crystal & space group & functional & net magnetization [μB/atom] \\
\hline
Sr-Pt-In compound Sr6Pt2In & Immm, no. 71 & r²SCAN & 0.1 \\
HfSnS3 & R-3 & r²SCAN & 0.0 \\
CsRbAgTaTe4 & P-1 & r2SCAN+rVV10 & 0.0 \\
Mn-Zn compound MnZn2 & I41/amd, no. 141 & r²SCAN & 0.0 \\